Rb2NiMnBr6 (Fm-3m) by DFT-HSE06 → sizes of the largest moments within atomic spheres (Mn) 4.48 μB, sizes of the largest moments within atomic spheres (Ni) 1.61 μB
AuIn3Sb2Te2 (P-4m2) by DFT-PBEsol → lowest optical phonon at the zone centre (negative if imaginary) 20.77 cm⁻¹